Simulation summary

| Crystal | Symmetry | Functional | Volume [Å³/atom] |
|---|---|---|---|
| AlAgNa₂P₂ | Ibam | vdW-DF3-opt2 | 19.4 |